{"compound": "MgZn4O5", "space_group": "R3m", "method": "DFT-PBEsol", "conventional cell volume (hexagonal axes, 30 atoms) [Å³]": 355.5}
{"compound": "lithium chromium oxide (Li2CrO3)", "space_group": "Fddd, No. 70", "method": "r²SCAN+U", "cell volume [Å³]": 800.6, "number of formula units Z": 16}